Task: estimate the PET-MAD-S 1.6+D3(BJ) (machine-learned potential) result for Po3 Sb2 (R-3m).
Answer: bulk modulus 44 GPa

Q: What does r2SCAN+U give for Cr3 Li4 O8 V1 (P2/m)?
A: The distance to the next valence band of its spin is 0.04 eV.

Task: estimate the r2SCAN + SOC result for negative charge carriers (e⁻) in Co2 Ga1 Nb2 Sb1 (I-42d) (remark: The undoped crystal's own electrons and holes change the coefficient by 10 μV/K or more up to 10¹⁹ per cm³ at 900 K, and the second set's often at heavier doping and lower temperature too. Those values hang on the gap, and on giving electrons and holes the same relaxation time. HSE06 gives these bands a gap of 1.22 eV).
Answer: highest power factor over relaxation time (300 K) 22 ×10¹⁰ W/(m K² s), highest power factor over relaxation time (600 K) 52 ×10¹⁰ W/(m K² s) and highest power factor over relaxation time (900 K) 77 ×10¹⁰ W/(m K² s)

Task: estimate the DFT-r2SCAN result for Mg3B2N4 (R-3m).
Answer: density 2.12 g/cm³, energy above competing phases 145 meV/atom and cohesive energy 5.05 eV/atom

Q: What does DFT-r2SCAN give for Ag4 Ca1 Ga1 (F-43m)?
A: The mean Bader basin volume (Ca) is 14.1 Å³, the mean Bader basin volume (Ag) is 20.4 Å³ and the mean Bader basin volume (Ga) is 23.7 Å³.

Task: estimate the r2SCAN+U+rVV10 result for C<sub>7</sub>H<sub>10</sub>CoN<sub>2</sub>O<sub>11</sub> (P-1).
Answer: energy above hull 335 meV/atom and density 2.11 g/cm³

Task: estimate the MS-PBEl result for Sn-site Pb in Rh7 Sn1 (Fm-3m) (1 in 4) (remark: doubtful: it includes the strain energy of another functional's geometry).
Answer: substitution energy 1.67 eV

Task: estimate the r2SCAN+rVV10 result for CH3ClN4O4 (P21/c).
Answer: electrons per atom (filled shells, C 2p) 2.5, band centre from the valence band top (filled shells, C 2p) -6.05 eV, electrons per atom (filled shells, H 1s) 0.6, band centre from the valence band top (filled shells, H 1s) -8.17 eV, electrons per atom (filled shells, N 2p) 3.3 and band centre from the valence band top (filled shells, N 2p) -5.49 eV

Q: What does r2SCAN and r2SCAN+rVV10 give for Ba1 Sb1 (P-6m2)?
A: The highest polar longitudinal frequency is 145 cm-1.

Q: What does DFT-r2SCAN give for CoPt4 (I4/m)?
A: The interband ε2 (0.5 eV) is 112, the interband ε2 (0.75 eV) is 73, the interband ε2 (1 eV) is 65, the interband ε2 (1.25 eV) is 53, the interband ε2 (1.5 eV) is 43 and the interband ε2 (2 eV) is 29.

Task: estimate the DFT-r2SCAN result for Mn6 Si1 (R-3m) (remark: doubtful).
Answer: density 6.164 g/cm³, mean distance to the nearest neighbour 2.584 Å, lattice constant a 4.269 Å, lattice constant c 18.32 Å and mean distance from the Mn site to its first shell of neighbours 2.750 Å

Task: estimate the DFT-r2SCAN result for As1 Se1 Y1 (P4/nmm).
Answer: wavelength (dip in reflectance) 460 nm and reflectance (dip in reflectance) 21 %